Calculations on a film of InSe(0001) [P6$_3$/mmc] on cubic BAs(111)B with r²SCAN+rVV10 with HSE06 band edges yield a barrier height for holes going from InSe to BAs of -0.302 eV and a barrier height for electrons going from BAs to InSe of -0.934 eV. With r²SCAN+rVV10 with HSE06 band edges, we obtain for a film of hexagonal CuScO$_2$(10-10) on hexagonal BN(0001) a barrier height for holes going from CuScO$_2$ to BN of 1.21 eV and a barrier height for electrons going from BN to CuScO$_2$ of -0.65 eV. Calculations on Fm-3m KH(110) on R-3m RbDyO2(10-14) with r²SCAN+rVV10 with HSE06 band edges (remark: 4f levels left out) yield a barrier height for holes going from KH to RbDyO$_2$ of -0.253 eV and a barrier height for electrons going from RbDyO$_2$ to KH of -0.783 eV. Calculations on a film of rhombohedral CaCN$_2$(01-12) on tetragonal HfO$_2$(001) with r²SCAN+rVV10 with HSE06 band edges yield a barrier height for holes going from CaCN$_2$ to HfO$_2$ of 1.92 eV and a barrier height for electrons going from HfO$_2$ to CaCN$_2$ of 0.468 eV. Calculations on a film of tetragonal AlInP$_2$(100) [zincblende (110)] on tetragonal CuAlSe$_2$(110) with HSE06 hybrid DFT (remark: not checked against measurements) yield a barrier height for holes going from AlInP$_2$ to CuAlSe$_2$ of 0.12 eV and a barrier height for electrons going from CuAlSe$_2$ to AlInP$_2$ of 0.00 eV. Calculations on a film of tetragonal CdGeAs$_2$(101) on c-BN(110) with r²SCAN+rVV10 with HSE06 band edges yield a barrier height for holes going from CdGeAs$_2$ to BN of 2.54 eV and a barrier height for electrons going from BN to CdGeAs$_2$ of -2.80 eV. Calculations on F-43m ZnSe(110) on F-43m AlAs(110) with HSE06 hybrid DFT yield a barrier height for holes going from ZnSe to AlAs of -0.62 eV. Measurements on the interface of AlAs with ZnSe find a valence band offset of 0.2 eV (in size, (001) face, Se-rich interface). Calculations on Fm-3m NiO(100) on Pnma SrSnO3(010) with r²SCAN+rVV10 with HSE06 band edges yield a barrier height for holes going from NiO to SrSnO$_3$ of 1.06 eV and a barrier height for electrons going from SrSnO$_3$ to NiO of 2.11 eV. With r²SCAN+rVV10 with HSE06 band edges, we obtain for a film of tetragonal BaCu$_2$O$_2$(001) on tetragonal AgLaOS(001) a barrier height for holes going from BaCu$_2$O$_2$ to AgLaOS of 0.0305 eV and a barrier height for electrons going from AgLaOS to BaCu$_2$O$_2$ of 0.221 eV. Calculations on a film of orthorhombic ScAlN$_2$(100) [wurtzite (11-20)] on monoclinic HfS$_3$(001) with r²SCAN+rVV10 with HSE06 band edges yield a barrier height for holes going from ScAlN$_2$ to HfS$_3$ of 1.33 eV and a barrier height for electrons going from HfS$_3$ to ScAlN$_2$ of 3.60 eV. With r²SCAN+rVV10 with HSE06 band edges, we obtain for a film of orthorhombic LaGaO$_3$(100) on cubic AlAs(110) a barrier height for holes going from LaGaO$_3$ to AlAs of -3.86 eV and a barrier height for electrons going from AlAs to LaGaO$_3$ of -0.33 eV. Calculations on a film of zinc-blende ZnTe(110) on SiC(110) [F-43m] with r²SCAN+rVV10 with HSE06 band edges yield a barrier height for holes going from ZnTe to SiC of 0.98 eV and a barrier height for electrons going from SiC to ZnTe of 0.79 eV.